Al2AsP (I-42d) was studied in r2SCAN, where its highest polar longitudinal optical phonon frequency equals 468 cm-1.

Within r²SCAN+rVV10 and PBEsol+U, cesium platinum uranium selenide (Cs2Pt3USe6) (Fmmm) is found to have a highest polar longitudinal optical phonon frequency of 240 cm-1.